## MgSc2S4 thiospinel
r2SCAN+rVV10 results
cell volume V: 1201 Å³
number of formula units Z: 8

## Hg4Zn4SeSTe6 (P1, no. 1)
Stillinger-Weber (force field) results
conventional cell volume: 465.8 Å³
number of formula units Z: 1